DFT results

Ce2AgAuSn2 [P3m1] was studied in PBEsol, where its volume equals 24 Å3/atom.
Within r2SCAN, Nd7Sc8ThO24 [Pm] is found to have a volume of 13 Å3/atom.
Within PBEsol, ordered Sc0.25Al0.75N [Amm2, orthorhombic] is found to have a volume of 11 Å3/atom.
GaLi3 [Fm-3m, cubic] was studied in PBEsol, where its volume equals 16 Å3/atom.